First-principles data

r2SCAN gives orthorhombic GdCrO₃ (gadolinium chromite) (Pnma, No. 62) (remark: not the ground state) a largest spin moment on one atom of 6.930 μB.

TM predicts that a two-dimensional (2D) nanosheet of AmOBr (americium oxybromide) (+0.75% in-plane biaxial strain) has a largest spin moment on one atom of 5.980 μB.

r2SCAN gives rhombohedral CrNaSe₂(112̄0) (R3m, No. 160) (5.6-Å-thick slab) a largest spin moment on one atom of 3.247 μB.

HSE06 gives cubic MoCs₂Br₆ (Fm3̄m, No. 225) a largest spin moment on one atom of 1.806 μB.

LAK gives rhombohedral Ni₅Ba₆O₁₅ (R32, No. 155) a largest spin moment on one atom of 1.657 μB.

sX-LDA predicts that HfPtVS6 (P312) (on the lattice of HfZrVS6) has a largest spin moment on one atom of 1.981 μB.

r2SCAN gives rhombohedral FeVF₆ (R3̄, No. 148) (under biaxial strain of +2% in the (0001) plane, other dimensions fixed) a largest spin moment on one atom of 4.099 μB.

HSE06 predicts that a neutral hydrogen interstitial (Hᵢ) in trigonal NiLaO₆At (P312, No. 149) (27 atoms per supercell) (remark: doubtful: differences from other cells or methods may come from unequal k-meshes, smearings or other settings) has a largest spin moment on one atom of 0.322 μB.